First-principles data

Task: estimate the r2SCAN + SOC result for electrons in Ag2CuTaTe4 in #111 (remark: The undoped crystal's own electrons and holes change the coefficient by 10 μV/K or more up to 10¹⁸ per cm³ at 900 K, and the second set's often at heavier doping and lower temperature too. Those values hang on the gap, and on giving electrons and holes the same relaxation time. r2SCAN usually makes a gap too narrow. HSE06 gives these bands a gap of 1.63 eV).
Answer: highest power factor over relaxation time (300 K) 11 ×10¹⁰ W/(m K² s), highest power factor over relaxation time (600 K) 23 ×10¹⁰ W/(m K² s) and highest power factor over relaxation time (900 K) 29 ×10¹⁰ W/(m K² s)

Task: estimate the HSE06 + SOC result for holes in Tl2BeF4 in #62 (remark: The holes are so heavy that they may hop rather than move in bands, which the calculation assumes).
Answer: highest power factor over relaxation time (300 K) 11 ×10¹⁰ W/(m K² s), highest power factor over relaxation time (600 K) 14 ×10¹⁰ W/(m K² s) and highest power factor over relaxation time (900 K) 15 ×10¹⁰ W/(m K² s)

Q: What does HSE06 + SOC give for holes in wurtzstannite Cu2HgGeS4?
A: The highest power factor over relaxation time (300 K) is 10 ×10¹⁰ W/(m K² s), the highest power factor over relaxation time (600 K) is 29 ×10¹⁰ W/(m K² s) and the highest power factor over relaxation time (900 K) is 46 ×10¹⁰ W/(m K² s).

Q: What does r2SCAN + SOC give for holes in CuAlS2 in #115?
A: The highest power factor over relaxation time (with a coefficient of at least 100 microvolt per K, 300 K) is 11 ×10¹⁰ W/(m K² s).